DFT results

Nb3VO8 (niobium vanadium oxide) in Cmmm, orthorhombic
functional: GGA-PBEsol
volume of the conventional unit cell: 270.2 Å³
number of atoms in the cell: 24
volume per atom: 11.26 Å³

C15 SrIr2
functional: r²SCAN
cell volume V (Z = 8): 456.0 Å³

Cs2Li2Pb5 intermetallic in Amm2, orthorhombic
functional: r²SCAN
unit cell volume: 731.5 Å³
number of formula units Z: 2

Ca2P2O7 (dicalcium diphosphate) in C2/m, monoclinic
functional: HSE
cell volume V: 289.1 Å³
number of atoms in the cell: 22
volume per atom: 13.14 Å³